Computed values

Cd4HgS4Te in Cm, (010) surface, 4.2 Å film
functional: HISS
remark: doubtful: it includes the strain energy of another functional's geometry
E_surf: 0.29 J/m²

YbRu2Ge2 in I4/mmm
functional: DFT-r2SCAN
ρλ along the worst axis: 26.3 ×10⁻¹⁶ Ω m²

Al2PuCmO6 in Cm
functional: DFT-r2SCAN
calculated band gap with SOC: 0.54 eV

Mg2HgCdSe4 in I-4
functional: DFT-HSE06
calculated smallest direct gap: 2.09 eV
calculated band gap with SOC: 1.97 eV